Simulation summary

Pnnm InS(101) on I-42d AgAlSe2(103) | r2SCAN+rVV10 | work of separation 0.506 J/m² | shortest distance across 2.25 Å | interface dipole -1.12 eV
cubic Rh (100)/cubic Ca4Al6O13 (100) stack | r2SCAN+rVV10 (remark: this method failed a lab check: work of separation) | work of separation 0.88 J/m²
orthorhombic SiS2 (010)/trigonal La2O2Se (01-11) stack | r2SCAN+rVV10 | work of separation 0.31 J/m² | shortest distance across 3.20 Å | interface dipole -0.29 eV
cubic BaS (100)/cubic InP (110) stack | r2SCAN+rVV10 | work of separation 0.422 J/m² | shortest distance across 2.59 Å | interface dipole -1.54 eV
trigonal Se (10-10)/orthorhombic Si2N2O (010) stack | r2SCAN+rVV10 | work of separation 0.673 J/m² | shortest distance across 2.53 Å | interface dipole -1.25 eV
Pm-3n Cr3Si(110) on Pnma MoGe2(001) | r2SCAN+rVV10 | work of separation 5.17 J/m² | shortest distance across 2.38 Å | contact potential -0.14 eV
hexagonal Tc (0001)/monoclinic Al2Ge2O7 (11-1) stack | r2SCAN+rVV10 (remark: this method failed a lab check: work of separation) | work of separation 1.13 J/m²
orthorhombic AlInN2 (010) [wurtzite (10-10)]/monoclinic YNbO4 (010) stack | r2SCAN+rVV10 | work of separation 1.37 J/m² | shortest distance across 2.15 Å | interface dipole -0.07 eV
Ta (110) coating on SrF2 (111) (fluorite structure) | r2SCAN+rVV10 (remark: this method failed a lab check: a work of adhesion's change between two substrates) | work of separation 0.600 J/m² | work of adhesion (at most twice the metal's surface energy) 0.604 J/m² | contact angle 142 degrees
HfO2 (010) [Pbca]/rhombohedral NaN3 (01-12) stack | r2SCAN+rVV10 | work of separation 1.02 J/m² | shortest distance across 2.18 Å | interface dipole 2.02 eV
rhombohedral BaTiF6 (11-20)/orthorhombic Cu2MgSiS4 (010) stack | r2SCAN+rVV10 | work of separation 0.23 J/m² | shortest distance across 2.23 Å | interface dipole -0.32 eV
SnSe (100) [Pnma]/cubic GeTe (110) stack | r2SCAN+rVV10 | work of separation 0.383 J/m² | shortest distance across 3.30 Å | interface dipole -0.124 eV